Computed values

Compound & Symmetry & System & Method & Result & measured \\
\hline
As$_{4}$Cd$_{2}$InV & I-4 & (001) biaxial strain, ε = +1.5% & PBEsol+DMFT & electronic heat capacity coefficient γ 1.512 mJ/(mol K²) & - \\
Al$_{4}$FeIr$_{5}$ & P4/mmm & - & r²SCAN & energy above hull 7 meV/atom; cohesive energy 6.33 eV/atom; states at Fermi level 0.20 per eV per atom; unenhanced Sommerfeld coefficient 4.7 mJ/(mol K²); density 13.9 g/cm³; formation energy with spin-orbit coupling -0.843 eV/atom & - \\
Cu$_{3}$La$_{2}$Ni & Pmm2 & - & r²SCAN & energy above hull 6 meV/atom; cohesive energy 4.24 eV/atom; states at Fermi level 0.75 per eV per atom; unenhanced Sommerfeld coefficient 10.68 mJ/(mol K²); density 7.21 g/cm³ & - \\
Pd$_{3}$In IMC & - & - & r²SCAN & volume change on forming from the elements -10.1 %; heat of formation -197.6 kJ/mol; energy above competing phases -30.8 kJ/mol & - \\
PdF2-type cobalt fluoride (CoF2) & - & - & r²SCAN+U & vibrational entropy (50 K) 3.9 J/(mol K); vibrational entropy (100 K) 16.5 J/(mol K); vibrational entropy (200 K) 45.6 J/(mol K); vibrational entropy (298 K) 69.3 J/(mol K); vibrational entropy (600 K) 117.3 J/(mol K); vibrational entropy (1000 K) 154.5 J/(mol K) & CoF2 (tetragonal, P42/mnm): standard entropy = 82 J/(mol K) (298 K) \\
ScGe$_{2}$ (scandium digermanide) & Cmcm & - & r²SCAN, harmonic, at constant volume & harmonic heat capacity at 298 K by r2SCAN 70.5 J/(mol K) & - \\
InMg$_{2}$O$_{6}$W & P1 & - & r²SCAN+U & isochoric heat capacity (50 K) 21 J/(mol K); isochoric heat capacity (100 K) 67 J/(mol K); isochoric heat capacity (200 K) 146 J/(mol K); isochoric heat capacity (298 K) 189 J/(mol K); isochoric heat capacity (600 K) 231 J/(mol K); isochoric heat capacity (1000 K) 242 J/(mol K) & - \\
BiPd$_{5}$Se$_{2}$ & I4/mmm & - & r²SCAN+rVV10 & energy above hull 49 meV/atom; cohesive energy 4.04 eV/atom; states at Fermi level 0.48 per eV per atom; unenhanced Sommerfeld coefficient 8.96 mJ/(mol K²); density 9.88 g/cm³; formation energy with spin-orbit coupling -0.240 eV/atom & - \\
Er3O2F5 & Pnma & - & r²SCAN & vibrational entropy (50 K) 17 J/(mol K); vibrational entropy (100 K) 63 J/(mol K); vibrational entropy (200 K) 158 J/(mol K); vibrational entropy (298 K) 236 J/(mol K); vibrational entropy (600 K) 393 J/(mol K); vibrational entropy (1000 K) 517 J/(mol K) & - \\
Ag3PO4 & R3c & - & r²SCAN & isochoric heat capacity (50 K) 63.2 J/(mol K); isochoric heat capacity (100 K) 96.8 J/(mol K); isochoric heat capacity (200 K) 132.8 J/(mol K); isochoric heat capacity (298 K) 153.6 J/(mol K); isochoric heat capacity (600 K) 182.4 J/(mol K); isochoric heat capacity (1000 K) 192.8 J/(mol K) & Ag3PO4 (P-43n): heat capacity = 37.5 cal/(mol K) (293 to 325 K, mean over temperature range) \\
Ga$_{6}$LaNi$_{6}$ & Immm & - & r²SCAN & energy above hull 64 meV/atom; cohesive energy 4.18 eV/atom; states at Fermi level 0.53 per eV per atom; unenhanced Sommerfeld coefficient 16.1 mJ/(mol K²); density 8.36 g/cm³ & - \\
Ag$_{2}$BrClF & C2/m & - & r²SCAN+rVV10 & energy above hull 24 meV/atom; cohesive energy 2.75 eV/atom; states at Fermi level 0.37 per eV per atom; unenhanced Sommerfeld coefficient 4.35 mJ/(mol K²); density 5.42 g/cm³ & - \\
CoIrMgSn & F-43m & - & PBEsol+DMFT & electronic heat capacity coefficient γ 10.816 mJ/(mol K²) & - \\
FeIr$_{2}$Pd & R-3m & - & PBEsol+DMFT & electronic heat capacity coefficient γ 29.156 mJ/(mol K²) & - \\
Sb-alloyed Ni$_{13}$In$_{9}$ (Sb site fraction 2/9 on the In sublattice) & - & - & r²SCAN & volume change on forming from the elements -16.99 %; heat of formation -0.1544 eV/atom; energy above competing phases 0.0335 eV/atom & - \\
Cd$_{2}$HgS$_{3}$ & Cmc2$_{1}$ & - & r²SCAN+rVV10 & vibrational entropy (50 K) 51.6 J/(mol K); vibrational entropy (100 K) 103.2 J/(mol K); vibrational entropy (200 K) 181.2 J/(mol K); vibrational entropy (298 K) 234.6 J/(mol K); vibrational entropy (600 K) 335.4 J/(mol K); vibrational entropy (1000 K) 411.0 J/(mol K) & - \\
Ca$_{3}$InNi$_{3}$ & Cmcm & - & r²SCAN & energy above hull 57 meV/atom; cohesive energy 3.44 eV/atom; states at Fermi level 0.52 per eV per atom; unenhanced Sommerfeld coefficient 8.61 mJ/(mol K²); density 4.63 g/cm³ & - \\
AgBa$_{6}$Pd$_{2}$Pt & R3 & - & r²SCAN & energy above hull 53 meV/atom; cohesive energy 3.37 eV/atom; states at Fermi level 0.64 per eV per atom; unenhanced Sommerfeld coefficient 15.2 mJ/(mol K²); density 5.37 g/cm³; formation energy with spin-orbit coupling -0.453 eV/atom & - \\
BCo$_{6}$Hf$_{2}$ & - & film with its surfaces parallel to the (111) planes, film thickness ~9 Å, plane indexed on the ordered lattice, Ni replacing the outermost Co atoms & PBEsol+DMFT & electronic heat capacity coefficient γ 24.966 mJ/(mol K²) & - \\
LaMgZn$_{17}$ & R3m & - & r²SCAN & energy above hull 58 meV/atom; cohesive energy 1.77 eV/atom; states at Fermi level 0.22 per eV per atom; unenhanced Sommerfeld coefficient 9.7 mJ/(mol K²); density 7.04 g/cm³ & - \\
AgInMg & F-43m & - & PET-OMAD-S (machine-learned potential) & lowest optical phonon at the zone centre (negative if imaginary) 131.2 cm⁻¹; mean linear thermal expansion coefficient at 300 K 18.52 10⁻⁶/K; mean Grüneisen parameter at 300 K 1.737; heat capacity at constant pressure at 300 K 74.28 J/(mol K); entropy at 298.15 K 122.40 J/(mol K) & - \\
Ca3Al2O6 & I4/mmm & element: O & r²SCAN, harmonic & ratio of the lowest phonon gap's upper edge to its lower (1 if there is no gap) by r2SCAN 1; zero-point energy by r2SCAN 70.1 meV per atom; vibrational entropy at 298 K by r2SCAN 191 J/(mol K); mean frequency of O's vibrations by r2SCAN 427 cm⁻¹; mean force constant of O by r2SCAN 211 N/m; root-mean-square displacement of O along one axis at 0 K by r2SCAN 0.0577 Å & Ca3Al2O6 (Pa-3): standard entropy = 205 J/(mol K) (298 K) \\
MgCd4Se5 & I-4m2 & - & PET-OMAD-S (machine-learned potential) & lowest optical phonon at the zone centre (negative if imaginary) 33.00 cm⁻¹; mean linear thermal expansion coefficient at 300 K 2.719 10⁻⁶/K; mean Grüneisen parameter at 300 K 0.283; heat capacity at constant pressure at 300 K 239.0 J/(mol K); entropy at 298.15 K 424.5 J/(mol K) & - \\
IrMgZr & Pnma & - & r²SCAN & energy above hull 0.0 meV/atom; cohesive energy 5.53 eV/atom; states at Fermi level 0.57 per eV per atom; unenhanced Sommerfeld coefficient 3.99 mJ/(mol K²); density 9.39 g/cm³; formation energy with spin-orbit coupling -0.677 eV/atom & - \\